Calculated properties

With r2SCAN, we obtain for tetragonal ZnGeAs<sub>2</sub> in P-4m2, #115 a Drude plasma frequency of 0.61 eV, a √⟨v_F²⟩ of 3.63 ×10⁵ m/s, a ρ·λ of 535 ×10⁻¹⁶ Ω m², a minimum plasma frequency of 0.57 eV, a maximum plasma energy ħω_p of 0.63 eV and a ρλ along the most favorable axis of 529 ×10⁻¹⁶ Ω m².

With r2SCAN, we obtain for RhCu5 in C2/m a Drude plasma frequency of 4.78 eV, a √⟨v_F²⟩ of 5.14 ×10⁵ m/s, a ρ·λ of 11.7 ×10⁻¹⁶ Ω m², a minimum plasma frequency of 4.43 eV, a maximum plasma energy ħω_p of 5.39 eV and a ρλ along the most favorable axis of 9.55 ×10⁻¹⁶ Ω m².

With r2SCAN, we obtain for hexagonal Pt<sub>2</sub>YbB in P6<sub>2</sub>22, #180 a Drude plasma frequency of 1.39 eV, a √⟨v_F²⟩ of 0.81 ×10⁵ m/s, a ρ·λ of 29.5 ×10⁻¹⁶ Ω m², a minimum plasma frequency of 1.34 eV, a maximum plasma energy ħω_p of 1.50 eV and a ρλ along the most favorable axis of 28.6 ×10⁻¹⁶ Ω m².

With r2SCAN, we obtain for rhombohedral Zr in R-3m, #166 a Drude plasma frequency of 4.29 eV, a √⟨v_F²⟩ of 4.03 ×10⁵ m/s, a ρ·λ of 11.7 ×10⁻¹⁶ Ω m², a minimum plasma frequency of 3.76 eV, a maximum plasma energy ħω_p of 4.54 eV and a ρλ along the most favorable axis of 10.8 ×10⁻¹⁶ Ω m².

With r2SCAN, we obtain for Mn2N in C2/m a Drude plasma frequency of 2.23 eV, a √⟨v_F²⟩ of 2.57 ×10⁵ m/s, a ρ·λ of 28.1 ×10⁻¹⁶ Ω m², a minimum plasma frequency of 1.85 eV, a maximum plasma energy ħω_p of 2.46 eV and a ρλ along the most favorable axis of 20.3 ×10⁻¹⁶ Ω m².

With r2SCAN, we obtain for orthorhombic LaCa<sub>3</sub>S<sub>4</sub> in Cmmm, #65 a Drude plasma frequency of 3.32 eV, a √⟨v_F²⟩ of 6.39 ×10⁵ m/s, a ρ·λ of 28.6 ×10⁻¹⁶ Ω m², a minimum plasma frequency of 3.06 eV, a maximum plasma energy ħω_p of 3.54 eV and a ρλ along the most favorable axis of 25.9 ×10⁻¹⁶ Ω m².

Calculations on PuGa3 in P63/mmc with r2SCAN yield a Drude plasma frequency of 2.49 eV, a √⟨v_F²⟩ of 2.64 ×10⁵ m/s, a ρ·λ of 24.9 ×10⁻¹⁶ Ω m², a minimum plasma frequency of 2.14 eV, a maximum plasma energy ħω_p of 3.08 eV and a ρλ along the most favorable axis of 17.2 ×10⁻¹⁶ Ω m².

With r2SCAN, we obtain for MoPd in Pmma a Drude plasma frequency of 5.42 eV, a √⟨v_F²⟩ of 4.72 ×10⁵ m/s, a ρ·λ of 8.66 ×10⁻¹⁶ Ω m², a minimum plasma frequency of 3.76 eV, a maximum plasma energy ħω_p of 7.06 eV and a ρλ along the most favorable axis of 5.89 ×10⁻¹⁶ Ω m².

Calculations on hexagonal Ga<sub>3</sub>Zr<sub>3</sub>Hf<sub>2</sub> in P6<sub>3</sub>/mcm, #193 with r2SCAN yield a Drude plasma frequency of 2.18 eV, a √⟨v_F²⟩ of 2.12 ×10⁵ m/s, a ρ·λ of 23.6 ×10⁻¹⁶ Ω m², a minimum plasma frequency of 1.99 eV, a maximum plasma energy ħω_p of 2.51 eV and a ρλ along the most favorable axis of 17.4 ×10⁻¹⁶ Ω m².

With r2SCAN, we obtain for trigonal Sn<sub>2</sub>AgNi in P-3m1, #164 a Drude plasma frequency of 6.31 eV, a √⟨v_F²⟩ of 8.95 ×10⁵ m/s, a ρ·λ of 11.4 ×10⁻¹⁶ Ω m², a minimum plasma frequency of 4.62 eV, a maximum plasma energy ħω_p of 7.01 eV and a ρλ along the most favorable axis of 9.72 ×10⁻¹⁶ Ω m².

Calculations on tetragonal AlPdSc<sub>2</sub> in P4/mmm, #123 with r2SCAN yield a Drude plasma frequency of 4.09 eV, a √⟨v_F²⟩ of 5.43 ×10⁵ m/s, a ρ·λ of 16.6 ×10⁻¹⁶ Ω m², a minimum plasma frequency of 3.65 eV, a maximum plasma energy ħω_p of 4.29 eV and a ρλ along the most favorable axis of 14.9 ×10⁻¹⁶ Ω m².

Calculations on hexagonal Ga<sub>2</sub>NiHf<sub>6</sub> in P-62m, #189 with r2SCAN yield a Drude plasma frequency of 3.93 eV, a √⟨v_F²⟩ of 3.68 ×10⁵ m/s, a ρ·λ of 12.8 ×10⁻¹⁶ Ω m², a minimum plasma frequency of 2.02 eV, a maximum plasma energy ħω_p of 6.17 eV and a ρλ along the most favorable axis of 5.61 ×10⁻¹⁶ Ω m².

Calculations on CuRu2(P2O7)2 in P-1 with r2SCAN yield a Drude plasma frequency of 0.67 eV, a √⟨v_F²⟩ of 1.13 ×10⁵ m/s, a ρ·λ of 130 ×10⁻¹⁶ Ω m², a minimum plasma frequency of 0.34 eV, a maximum plasma energy ħω_p of 1.00 eV and a ρλ along the most favorable axis of 64.1 ×10⁻¹⁶ Ω m².

With r2SCAN, we obtain for La6Ni2Pd in Immm a Drude plasma frequency of 1.72 eV, a √⟨v_F²⟩ of 2.16 ×10⁵ m/s, a ρ·λ of 39.6 ×10⁻¹⁶ Ω m², a minimum plasma frequency of 1.48 eV, a maximum plasma energy ħω_p of 1.83 eV and a ρλ along the most favorable axis of 33.4 ×10⁻¹⁶ Ω m².

With r2SCAN, we obtain for tetragonal CuLaAsP in I4/mmm, #139 a Drude plasma frequency of 4.98 eV, a √⟨v_F²⟩ of 10.2 ×10⁵ m/s, a ρ·λ of 22.9 ×10⁻¹⁶ Ω m², a minimum plasma frequency of 0.89 eV, a maximum plasma energy ħω_p of 6.07 eV and a ρλ along the most favorable axis of 15.6 ×10⁻¹⁶ Ω m².

Calculations on orthorhombic VSnS<sub>3</sub> in Pnma, #62 with r2SCAN+rVV10 yield a Drude plasma frequency of 1.60 eV, a √⟨v_F²⟩ of 2.22 ×10⁵ m/s, a ρ·λ of 48.3 ×10⁻¹⁶ Ω m², a minimum plasma frequency of 1.28 eV, a maximum plasma energy ħω_p of 2.09 eV and a ρλ along the most favorable axis of 30.9 ×10⁻¹⁶ Ω m².

With r2SCAN, we obtain for tetragonal Ni<sub>5</sub>Ti<sub>4</sub>Mg in P4/mmm, #123 a Drude plasma frequency of 4.61 eV, a √⟨v_F²⟩ of 3.23 ×10⁵ m/s, a ρ·λ of 7.81 ×10⁻¹⁶ Ω m², a minimum plasma frequency of 4.19 eV, a maximum plasma energy ħω_p of 4.81 eV and a ρλ along the most favorable axis of 7.12 ×10⁻¹⁶ Ω m².

Calculations on tetragonal Pd<sub>3</sub>Zr<sub>2</sub>Mg in P4/mmm, #123 with r2SCAN yield a Drude plasma frequency of 5.06 eV, a √⟨v_F²⟩ of 5.14 ×10⁵ m/s, a ρ·λ of 10.6 ×10⁻¹⁶ Ω m², a minimum plasma frequency of 3.97 eV, a maximum plasma energy ħω_p of 5.52 eV and a ρλ along the most favorable axis of 8.80 ×10⁻¹⁶ Ω m².

With r2SCAN, we obtain for tetragonal SnRh<sub>4</sub>Ca<sub>2</sub>Sb<sub>3</sub> in P-4m2, #115 a Drude plasma frequency of 3.72 eV, a √⟨v_F²⟩ of 4.71 ×10⁵ m/s, a ρ·λ of 18.0 ×10⁻¹⁶ Ω m², a minimum plasma frequency of 2.50 eV, a maximum plasma energy ħω_p of 4.20 eV and a ρλ along the most favorable axis of 13.9 ×10⁻¹⁶ Ω m².

With r2SCAN, we obtain for La5YN5 in C2/m a Drude plasma frequency of 3.81 eV, a √⟨v_F²⟩ of 5.78 ×10⁵ m/s, a ρ·λ of 19.9 ×10⁻¹⁶ Ω m², a minimum plasma frequency of 3.13 eV, a maximum plasma energy ħω_p of 4.80 eV and a ρλ along the most favorable axis of 12.4 ×10⁻¹⁶ Ω m².

Calculations on monoclinic Sn<sub>2</sub>AuPdLa in P2<sub>1</sub>/m, #11 with r2SCAN yield a Drude plasma frequency of 4.81 eV, a √⟨v_F²⟩ of 7.54 ×10⁵ m/s, a ρ·λ of 16.7 ×10⁻¹⁶ Ω m², a minimum plasma frequency of 3.83 eV, a maximum plasma energy ħω_p of 5.25 eV and a ρλ along the most favorable axis of 13.8 ×10⁻¹⁶ Ω m².

Calculations on orthorhombic SnPbSr<sub>2</sub>Li<sub>4</sub> in Pmm2, #25 with r2SCAN yield a Drude plasma frequency of 0.92 eV, a √⟨v_F²⟩ of 3.15 ×10⁵ m/s, a ρ·λ of 191 ×10⁻¹⁶ Ω m², a minimum plasma frequency of 0.75 eV, a maximum plasma energy ħω_p of 1.15 eV and a ρλ along the most favorable axis of 128 ×10⁻¹⁶ Ω m².

Calculations on tetragonal Pt<sub>2</sub>BaO<sub>4</sub> in I4<sub>1</sub>/a, #88 with r2SCAN yield a Drude plasma frequency of 1.85 eV, a √⟨v_F²⟩ of 2.07 ×10⁵ m/s, a ρ·λ of 31.5 ×10⁻¹⁶ Ω m², a minimum plasma frequency of 1.73 eV, a maximum plasma energy ħω_p of 2.07 eV and a ρλ along the most favorable axis of 26.7 ×10⁻¹⁶ Ω m².

With r2SCAN+rVV10, we obtain for monoclinic MnK<sub>2</sub>Sb<sub>2</sub>Se<sub>6</sub> in C2/m, #12 a Drude plasma frequency of 1.88 eV, a √⟨v_F²⟩ of 2.93 ×10⁵ m/s, a ρ·λ of 46.3 ×10⁻¹⁶ Ω m², a minimum plasma frequency of 0.47 eV, a maximum plasma energy ħω_p of 2.35 eV and a ρλ along the most favorable axis of 30.3 ×10⁻¹⁶ Ω m².

Calculations on tetragonal MgSc in P4/nmm, #129 with r2SCAN yield a Drude plasma frequency of 3.84 eV, a √⟨v_F²⟩ of 4.83 ×10⁵ m/s, a ρ·λ of 17.9 ×10⁻¹⁶ Ω m², a minimum plasma frequency of 2.35 eV, a maximum plasma energy ħω_p of 4.39 eV and a ρλ along the most favorable axis of 14.1 ×10⁻¹⁶ Ω m².

Calculations on monoclinic Zn<sub>3</sub>IrSr in C2/m, #12 with r2SCAN yield a Drude plasma frequency of 3.63 eV, a √⟨v_F²⟩ of 4.44 ×10⁵ m/s, a ρ·λ of 18.6 ×10⁻¹⁶ Ω m², a minimum plasma frequency of 2.08 eV, a maximum plasma energy ħω_p of 4.52 eV and a ρλ along the most favorable axis of 13.1 ×10⁻¹⁶ Ω m².

Calculations on tetragonal GaZn<sub>7</sub>La<sub>2</sub> in P-4m2, #115 with r2SCAN yield a Drude plasma frequency of 4.41 eV, a √⟨v_F²⟩ of 5.09 ×10⁵ m/s, a ρ·λ of 14.0 ×10⁻¹⁶ Ω m², a minimum plasma frequency of 3.44 eV, a maximum plasma energy ħω_p of 4.82 eV and a ρλ along the most favorable axis of 12.0 ×10⁻¹⁶ Ω m².

With r2SCAN, we obtain for rhombohedral CuPt<sub>3</sub>Sc<sub>4</sub> in R-3m, #166 a Drude plasma frequency of 4.65 eV, a √⟨v_F²⟩ of 5.18 ×10⁵ m/s, a ρ·λ of 12.6 ×10⁻¹⁶ Ω m², a minimum plasma frequency of 4.64 eV, a maximum plasma energy ħω_p of 4.65 eV and a ρλ along the most favorable axis of 12.5 ×10⁻¹⁶ Ω m².

With r2SCAN, we obtain for La2PdPt3Al4 in P-4m2 a Drude plasma frequency of 4.04 eV, a √⟨v_F²⟩ of 4.13 ×10⁵ m/s, a ρ·λ of 13.5 ×10⁻¹⁶ Ω m², a minimum plasma frequency of 2.35 eV, a maximum plasma energy ħω_p of 4.67 eV and a ρλ along the most favorable axis of 10.1 ×10⁻¹⁶ Ω m².

Calculations on hexagonal InMgGd in P-62m, #189 with r2SCAN yield a Drude plasma frequency of 1.24 eV, a √⟨v_F²⟩ of 3.30 ×10⁵ m/s, a ρ·λ of 111 ×10⁻¹⁶ Ω m², a minimum plasma frequency of 0.90 eV, a maximum plasma energy ħω_p of 1.73 eV and a ρλ along the most favorable axis of 60.9 ×10⁻¹⁶ Ω m².

Calculations on trigonal Cr<sub>6</sub>CN<sub>2</sub> in P-31m, #162 with r2SCAN yield a Drude plasma frequency of 2.55 eV, a √⟨v_F²⟩ of 2.68 ×10⁵ m/s, a ρ·λ of 21.4 ×10⁻¹⁶ Ω m², a minimum plasma frequency of 2.31 eV, a maximum plasma energy ħω_p of 2.98 eV and a ρλ along the most favorable axis of 16.0 ×10⁻¹⁶ Ω m².

With r2SCAN, we obtain for ZrRhGa2 in Cmcm a Drude plasma frequency of 4.13 eV, a √⟨v_F²⟩ of 4.98 ×10⁵ m/s, a ρ·λ of 15.9 ×10⁻¹⁶ Ω m², a minimum plasma frequency of 3.20 eV, a maximum plasma energy ħω_p of 4.85 eV and a ρλ along the most favorable axis of 11.4 ×10⁻¹⁶ Ω m².